formula, space group, system, theory, wavenumber below which vibrational modes carry 50% of the heat current [cm^-1], wavenumber below which vibrational modes carry 90% of the heat current [cm^-1]
AgCrTiS4, I2_12_12_1, at 300 K, r2SCAN, 42, 144
pyroxene-type BiGaO3, -, at 300 K, r2SCAN, 47, 255
zinc tin antimonide, I-42d, at 600 K, r2SCAN+rVV10, 33, 78
HfPN3, C2/c, at 300 K, r2SCAN, 66, 322
V2MoSiO6, P1, at 300 K, r2SCAN+U, 90, 171
Li2CoSiO4, Pna21, at 600 K, r2SCAN+U, 69, 123
BiNi2BP2O10, P2_1/m, at 300 K, r2SCAN+U, 52, 201
Ga2TeSe2, Cc, at 300 K, r2SCAN+rVV10, 30, 76
IrAl3, P63/mmc, at 300 K, r2SCAN, 80, 174
CaNi2F6, P-31m, at 300 K, r2SCAN+U, 74, 205
Ca2ZnMoO6, P21/c, at 300 K, r2SCAN, 78, 212
high-pressure orthorhombic iron tetraphosphide, -, at 600 K, r2SCAN, 146, 255
SrCaZnSbAs, Cmc21, at 600 K, r2SCAN+rVV10, 41, 129
Ta5B6, Cmmm, at 600 K, r2SCAN, 125, 191
Ho2Te4O11, C2/c, at 300 K, r2SCAN, 41, 138
FePS, P2_1/c, at 300 K, r2SCAN, 178, 289